DFT results

WC run on AlAs₂B₄Sb₃ (R3m) finished: calculated band gap = 0.00 eV
DFT-HSE06 run on F₁₁SrTc₂ (I4/mcm) finished: calculated band gap = 0.65 eV
DFT-HSE06 run on AgBaSe₃Y (P2₁/m) finished: calculated band gap = 1.70 eV
DFT-HSE06 run on Cu₀.₇₅Ag₀.₂₅AlTe₂ (I4̄2d), random alloy finished: calculated band gap = 2.18 eV